First-principles data

| formula | space group | theory | result | observed |
|---|---|---|---|---|
| AgP2 | P21/c | r2SCAN, averaged at 300 K | avg. mh* 0.46 mₑ | - |
| K2WO4 | C2/m | r²SCAN | calculated density 4.23 g/cm3; energy above the convex hull of competing phases -105 meV/atom; cohesive energy Ec 5.38 eV/atom | density = 4.208 g/cm³ (monoclinic) |